First-principles data

When CdTl2GePo4 [I-42m] is calculated with r2SCAN+rVV10, the energy of formation is -0.2 eV/atom.

When TiV3 [Cmcm] is calculated with r2SCAN, the energy of formation is 0.0 eV/atom.